| Crystal | Symmetry | Case | Theory | Result |
|---|---|---|---|---|
| VPd5Ag2 | I4/mmm | - | DFT-r2SCAN | E_above_hull 5 meV/atom; crystal binding energy relative to isolated atoms 4.04 eV atom⁻¹; D(EF) 0.56 per eV per atom; Sommerfeld constant without mass enhancement 10.56 mJ/(mol K²); ρ_calc 10.84 g/cm^3 |
| ZnInAlO4 | Cmcm | - | DFT-r2SCAN | Cv(50 K) 18.2 J/(mol K); Cv(100 K) 51.1 J/(mol K); Cv(200 K) 100.8 J/(mol K); Cv(298 K) 128.8 J/(mol K); Cv(600 K) 160.3 J/(mol K); Cv(1000 K) 168.7 J/(mol K) |
| ZrPtAl | P-62m | - | DFT-r2SCAN | E_above_hull 0.0 meV/atom; crystal binding energy relative to isolated atoms 6.13 eV atom⁻¹; D(EF) 0.65 per eV per atom; Sommerfeld constant without mass enhancement 4.59 mJ/(mol K²); ρ_calc 9.78 g/cm^3; formation energy E_f calculated with spin–orbit coupling (SOC) -1.146 eV atom⁻¹ |
| Zr2CrAg | P4/nmm | - | PET-OMat, harmonic, on a structure that the potential relaxed and DFT didn't | first phononic band gap edge ratio from a machine-learned interatomic potential (upper/lower, 1 when there is no gap) 1; EZP (ML potential) 28.2 meV/atom; vibrational entropy at 298 K from a machine-learning potential 141.6 J/(mol K) |
| CaPd5Si3 | Pnma | - | DFT-r2SCAN | E_above_hull 0.0 meV/atom; crystal binding energy relative to isolated atoms 4.84 eV atom⁻¹; D(EF) 0.36 per eV per atom; Sommerfeld constant without mass enhancement 7.65 mJ/(mol K²); ρ_calc 7.66 g/cm^3 |
| CaLaBi | I4/mmm | - | r2SCAN+rVV10 | E_above_hull 5 meV/atom; crystal binding energy relative to isolated atoms 3.93 eV atom⁻¹; D(EF) 0.46 per eV per atom; Sommerfeld constant without mass enhancement 3.27 mJ/(mol K²); ρ_calc 6.48 g/cm^3; formation energy E_f calculated with spin–orbit coupling (SOC) -0.907 eV atom⁻¹ |
| MgIn12Sn3 | P4/mmm | - | DFT-r2SCAN | crystal binding energy relative to isolated atoms 2.49 eV atom⁻¹; D(EF) 0.44 per eV per atom; Sommerfeld constant without mass enhancement 16.5 mJ/(mol K²); ρ_calc 7.00 g/cm^3; formation energy E_f calculated with spin–orbit coupling (SOC) 0.030 eV atom⁻¹ |
| Sc3Fe2RuSi3 | Amm2 | ε_biax = -3.6% in the (001) plane | PBEsol+DMFT | electronic specific heat coefficient 15.192 mJ/(mol K²) |
| CrNi7 | P-6m2 | - | DFT-r2SCAN | E_above_hull 58 meV/atom; crystal binding energy relative to isolated atoms 4.45 eV atom⁻¹; D(EF) 1.33 per eV per atom; Sommerfeld constant without mass enhancement 25.12 mJ/(mol K²); ρ_calc 8.85 g/cm^3 |
| W2IrRu | P4/mmm | - | PBEsol+DMFT | electronic specific heat coefficient 7.216 mJ/(mol K²) |
| MnCo3 | Fm-3m | temperature: 300 | self-consistent phonons (a learned potential corrected by PBEsol, on DFT's structure as the potential relaxed it when warm) | phonon entropy Sph (300 K, SCPH, PBEsol-corrected machine-learning force field) 111.2 J/(mol K); dynamical stabilization temperature (SCPH, PBEsol-corrected potential) 0.0 K; anharmonicity score σ^A without nuclear quantum effects at T = 300 K from SCPH using an ML potential corrected to PBEsol 0.17 |
| Ni4P3S5 | R3 | - | DFT-r2SCAN | E_above_hull 54 meV/atom; crystal binding energy relative to isolated atoms 4.03 eV atom⁻¹; D(EF) 0.31 per eV per atom; Sommerfeld constant without mass enhancement 8.6 mJ/(mol K²); ρ_calc 4.67 g/cm^3 |